When Rb₂CeYSe₄ in P2/m, No. 10 is calculated with HSE06, the calculated least direct gap is 2.88 eV.
When KNaTiO3 in C2/c is calculated with GW (G0W0@r²SCAN), the calculated least direct gap is 6.46 eV, the quasiparticle weight at valence top is 0.76 and the quasiparticle weight at conduction bottom is 0.76.
When CaMn2P2 in P-3m1 is calculated with r2SCAN, the calculated least direct gap is 0.91 eV.
When CsLi₂CeBr₆ in R3̄, No. 148 is calculated with HSE06, the calculated least direct gap is 4.83 eV.
We ran GW (G0W0@r²SCAN) on TlTmSe2 in R-3m (remark: 4f levels left out) and found that its calculated least direct gap is 3.16 eV, its quasiparticle weight at valence top is 0.79, its quasiparticle weight at conduction bottom is 0.81, its calculated band gap with spin-orbit coupling is 1.95 eV and its calculated least direct gap with spin-orbit coupling is 3.00 eV.
We ran HSE06 on C₁₄H₁₂N₆O₆Zn in P2₁/c, No. 14 and found that its calculated least direct gap is 3.25 eV and its calculated band gap with spin-orbit coupling is 3.23 eV.
When La₂Ti₂O₅S₂ in I4/mmm, No. 139 is calculated with HSE06, the calculated least direct gap is 2.07 eV and the calculated band gap with spin-orbit coupling is 2.00 eV.
When AgNpSbS₄ in Imma, No. 74 is calculated with HSE06, the calculated least direct gap is 1.26 eV.
We ran HSE06+D3 on 15R-ZnS and found that its calculated least direct gap is 3.51 eV, its density is 4.20 g/cm³ and its energy above competing phases is -539 meV/atom. As measured, ZnS (zinc blende, F-43m) has a band gap of 3.7 eV. As measured, ZnS (β, hexagonal 6mm, P63mc) has a density of 4.1 g/cm³ (single crystal).
We ran HSE06 on K₂TlAsF₆ in P1, No. 1 and found that its calculated least direct gap is 5.45 eV, its calculated band gap with spin-orbit coupling is 5.04 eV and its calculated least direct gap with spin-orbit coupling is 5.28 eV.
When Bi₂O₃(SeO₄) in P2₁, No. 4 is calculated with HSE06, the calculated least direct gap is 1.84 eV.
When Cs2SiCl6 in Fm-3m is calculated with HSE06, the calculated least direct gap is 4.61 eV and the calculated band gap with spin-orbit coupling is 4.58 eV.